First-principles data

* SeS3 (space group P2_1): DFT-r2SCAN unit-cell volume (16 atoms) 483.8 Å³
* magnesium iridium tantalum oxide MgIrTaO6 (space group P4_2nm): DFT-r2SCAN cell volume V 199.4 Å³, number of atoms in the cell 18, volume per atom 11.08 Å³